Simulation summary

At the DFT (r2SCAN) level, MnPaNSe2 (space group P4/nmm) shows a Pa–N nearest-neighbor distance of 2.28 Å and a Mn–Se nearest-neighbor distance of 2.63 Å.

At the DFT (r2SCAN) level, V₁₁Pt (space group Immm, #71) shows a Bader partial charge averaged over V sites of 0.20 e and a Bader partial charge averaged over Pt sites of -2.19 e.

According to DFT (r2SCAN), LiCaAlN₂ (space group P2₁/c, #14) (at 600 K) has a lattice contribution to the thermal conductivity along a within one grain of size 100 nm of 3.6 W/mK, a κL ∥ b (within one 100 nm grain) of 3.9 W/mK and a lattice thermal conductivity along the c axis within a single 100 nm grain of 4.1 W/mK.

According to DFT (r2SCAN), ZrTiCu (space group I4mm, #107) has a zirconium 4d occupation number per atom of 3.3, a barycentre of the filled part of the Zr 4d band referenced to the Fermi energy of -1.66 eV, a titanium 3d occupation number per atom of 2.9, a barycentre of the filled part of the Ti 3d band referenced to the Fermi energy of -1.55 eV, a copper 3d occupation number per atom of 9.6 and a barycentre of the filled part of the Cu 3d band referenced to the Fermi energy of -3.61 eV.